| formula | space group | method | result |
|---|---|---|---|
| Sr3Co3Cu5Cd4 | P6_3mc, hexagonal | PBE | volume of the unit cell 593.4 Å³; number of formula units Z 2 |
| orthorhombic LaFeO3 | - | revPBE+D3 | volume of the unit cell (Z = 4) 244.0 Å³ |
| InGaAl2N4 | I-4, tetragonal | PBEsol | volume of the unit cell 188.6 Å³; number of atoms in the cell 16; volume per atom 11.79 Å³ |
| Cu2InGaO4 | P-6m2, hexagonal | r2SCAN+D3(BJ)-ATM | volume of the unit cell 194.8 Å³; number of formula units Z 2 |